DFT results

When As₄S₅ (P2₁, no. 4) is calculated with r2SCAN+D3(BJ)-ATM, the effective mass of electrons is 0.85 m_e.

We ran r2SCAN+U+rVV10 on Co5CrO12 (P-1) and found that its effective mass of electrons is 19.00 m_e.